DFT results

PBE+D3(BJ) run on AsCl₂KSr₂ (P6̄m2, No. 187) finished: unit cell volume = 186.7 Å³, number of atoms in the cell = 6
GGA-PBEsol run on Hf₂O₆SnSr (P4/mmm, No. 123) finished: unit cell volume (Z = 1) = 137.3 Å³, volume per atom = 13.73 Å³
HSE run on CaMg₅P₄ (P3̄m1, No. 164) finished: unit cell volume = 204.3 Å³, number of atoms in the cell = 10
WC run on CuAu-ordered GaAs₀.₅P₀.₅ finished: unit cell volume (4 atoms) = 87.04 Å³, volume per atom = 21.76 Å³
GGA-PBE run on TaNbN2 (Pmc21) finished: unit cell volume = 104.2 Å³, number of atoms in the cell = 8
r²SCAN run on CsF₇Y₂ (Cmmm, No. 65) finished: unit cell volume = 354.4 Å³, number of atoms in the cell = 20
HSE run on Dy₂Pt₃ReSi₄ (P4̄m2, No. 115) finished: unit cell volume (Z = 1) = 169.9 Å³
GGA-PBE run on AlCl3 (R-3c) finished: unit cell volume (hexagonal axes) = 508.7 Å³, number of atoms in the cell = 24, volume per atom = 21.20 Å³
SevenNet-0 (machine-learned potential) run on SrZrO₃ (strontium zirconium oxide) (Pmc2₁, No. 26) finished: unit cell volume = 144.2 Å³, number of atoms in the cell = 10
r²SCAN run on HgSnSr (P6₃mc, No. 186) finished: unit cell volume (Z = 2) = 175.8 Å³
GGA-PBEsol run on Se₂SnZn (P4̄m2, No. 115) finished: unit cell volume (4 atoms) = 115.1 Å³, volume per atom = 28.78 Å³
r2SCAN+D3(BJ)-ATM run on GePdRu (P6₃/mmc, No. 194) finished: unit cell volume = 85.09 Å³, number of atoms in the cell = 6
r²SCAN run on AgN₄₈W₂₃ (C2, No. 5) finished: unit cell volume (Z = 2) = 2923 Å³
GGA-PBEsol run on B₄C₄HfSr (P4/m, No. 83) finished: unit cell volume = 98.42 Å³, number of formula units Z = 1, volume per atom = 9.842 Å³
r2SCAN+rVV10 run on Sm3YPt4O14 (R-3m) finished: unit cell volume (hexagonal axes, 66 atoms) = 813.8 Å³, volume per atom = 12.33 Å³
HSE run on CrTi₅ (P4/mmm, No. 123) finished: unit cell volume (Z = 1) = 97.77 Å³
GGA-PBEsol run on NiTe₄V (P2₁/m, No. 11) finished: unit cell volume = 285.4 Å³, number of formula units Z = 2
GGA-PBEsol run on Ni₂S₄V (I4̄2m, No. 121) finished: unit cell volume (14 atoms) = 269.4 Å³
PET-OMat-S (machine-learned potential) run on Hg₆S₄SeTe (Cm, No. 8) finished: unit cell volume = 700.3 Å³, number of formula units Z = 2, volume per atom = 29.18 Å³
CHGNet 0.3.0 (machine-learned potential) run on Al₄Co₃Ni (R3, No. 146) finished: unit cell volume (hexagonal axes, Z = 3) = 291.7 Å³
SevenNet-l3i5 (machine-learned potential) run on Ta5W3 (P4/mmm) finished: unit cell volume (Z = 1) = 138.9 Å³, volume per atom = 17.37 Å³
GGA-PBEsol run on CsCl-type RuZr finished: unit cell volume = 33.78 Å³, number of atoms in the cell = 2
r²SCAN run on GeLaY (Cm, No. 8) finished: unit cell volume (Z = 4) = 348.4 Å³, volume per atom = 29.03 Å³
GGA-PBEsol run on Co₄Sc₃Zn (R3̄m, No. 166) finished: unit cell volume (hexagonal axes, Z = 3) = 326.2 Å³
GGA-PBEsol run on Ag₄Co₃Sr₂ (Fmmm, No. 69) (remark: not the ground state) finished: unit cell volume (36 atoms) = 647.2 Å³, volume per atom = 17.98 Å³
mBEEF run on PbFCl-type lanthanum fluoride selenide finished: unit cell volume = 124.6 Å³, number of atoms in the cell = 6, volume per atom = 20.77 Å³
SevenNet-l3i5 (machine-learned potential) run on CoPb₄Sc₂Zn₄ (Pmm2, No. 25) finished: unit cell volume = 232.0 Å³, number of atoms in the cell = 11
r²SCAN run on BaIn₃Pt (I4mm, No. 107) finished: unit cell volume = 270.1 Å³, number of formula units Z = 2, volume per atom = 27.01 Å³
MACE-MPA-0 (machine-learned potential) run on FeNiSi₂Zr (I4̄m2, No. 119) finished: unit cell volume (Z = 2) = 138.2 Å³, volume per atom = 13.82 Å³
r²SCAN run on CaCdOS (P63mc) finished: unit cell volume = 156.3 Å³, number of atoms in the cell = 8
HSE run on Cd₆O₈Sn (Fm3̄m, No. 225) finished: unit cell volume = 830.7 Å³, number of formula units Z = 4
r²SCAN run on BiCsO₂ (P3̄m1, No. 164) finished: unit cell volume (12 atoms) = 283.1 Å³